formula & space group & method & result \\
\hline
WC-type vanadium(III) nitride & - & GGA-PBEsol & unit-cell volume 16.67 Å³; number of atoms in the cell 2 \\
Ba2Pt7O18 & P-1 & r²SCAN & unit-cell volume (Z = 1) 327.8 Å³ \\
YIr2Sn & I4/mmm & r²SCAN & unit-cell volume 145.3 Å³; number of atoms in the cell 8 \\
CaY6Li & P-6m2 & PET-OMAD-S (machine-learned potential) & unit-cell volume (8 atoms) 245.1 Å³; volume per atom 30.63 Å³ \\
Cd4AlGa3As4S4 & R3m & r²SCAN & unit-cell volume (hexagonal axes) 1147 Å³; number of formula units Z 3 \\
Ag2HgSiTe4 & I-42m & r²SCAN & unit-cell volume (Z = 2) 505.6 Å³ \\
RhV2S4 & C2/m & r²SCAN & unit-cell volume (14 atoms) 224.3 Å³; volume per atom 16.02 Å³ \\
Pt2Zn5Au & I4/mmm & r²SCAN & unit-cell volume 234.2 Å³; number of atoms in the cell 16; volume per atom 14.64 Å³ \\
LiSr2LaSe4 & P2/m & r2SCAN+SOC & unit-cell volume (Z = 1) 230.4 Å³ \\
AlN & P42/mnm & GGA-PBEsol & unit-cell volume (8 atoms) 87.13 Å³; volume per atom 10.89 Å³ \\
RbLi2InBr4 & Amm2 & r2SCAN+rVV10 & unit-cell volume 475.8 Å³; number of formula units Z 2 \\
FrAuUSe3 & Cmcm & r2SCAN+rVV10 & unit-cell volume (24 atoms) 728.6 Å³ \\
ZrFe2Si2 & Pbcm & r²SCAN & unit-cell volume 269.4 Å³; number of formula units Z 4 \\
KRb2P & Fm-3m & HSE06 & unit-cell volume 564.6 Å³; number of atoms in the cell 16 \\
Na2CN2 (sodium carbodiimide) & C2/m & HSE06 & unit-cell volume 130.9 Å³; number of formula units Z 2; volume per atom 13.09 Å³ \\
BaGd2ZnO5 & Pnma & GGA-PBE & unit-cell volume (36 atoms) 526.0 Å³ \\
Hf3Ni2Os3B2 & Cmmm & r²SCAN & unit-cell volume 268.2 Å³; number of atoms in the cell 20 \\
Fr2TlGaCl6 & Fm-3m & GGA-PBEsol & unit-cell volume 1234 Å³; number of formula units Z 4 \\
Zr5Al2C3 & R-3m & HSEsol & unit-cell volume (hexagonal axes) 484.2 Å³; number of atoms in the cell 30; volume per atom 16.14 Å³ \\
Ga2Al2Sb3As & Pm & LDA & unit-cell volume (8 atoms) 211.7 Å³ \\
ordered SiTe1.5S0.5 & C2 & SevenNet-l3i5 (machine-learned potential) & unit-cell volume 393.2 Å³; number of atoms in the cell 12; volume per atom 32.76 Å³ \\
In4P2AsSb & I-42m & GGA-PBE & unit-cell volume 946.1 Å³; number of formula units Z 4 \\
CuIn2Se3Cl & Cm & GGA-PBEsol & unit-cell volume (Z = 2) 376.6 Å³ \\
SnGeSiO6 & P2 & r2SCAN+rVV10 & unit-cell volume (Z = 1) 154.7 Å³; volume per atom 17.19 Å³ \\
Zn2TeO5 & C2/c & r²SCAN & unit-cell volume 357.4 Å³; number of atoms in the cell 32; volume per atom 11.17 Å³ \\
CrAsS & Pmn21 & GGA-PBE & unit-cell volume 105.6 Å³; number of formula units Z 2; volume per atom 17.60 Å³ \\
TiVCl4 & P2/c & r2SCAN+rVV10 & unit-cell volume 257.4 Å³; number of atoms in the cell 12 \\
La2GaGe2 & Amm2 & LDA & unit-cell volume 466.4 Å³; number of atoms in the cell 20 \\
BaSe2 & I4/mcm & r2SCAN+rVV10 & unit-cell volume 373.7 Å³; number of atoms in the cell 12; volume per atom 31.14 Å³ \\
TiFe6Ge & P4/mmm & r²SCAN & unit-cell volume (8 atoms) 98.56 Å³ \\
inverse spinel magnesium gallium oxide & Imma & GGA-PBEsol & unit-cell volume 284.4 Å³; number of formula units Z 4 \\
AgMgAlS3 & C2221 & HSE06 & unit-cell volume 528.7 Å³; number of formula units Z 4; volume per atom 22.03 Å³ \\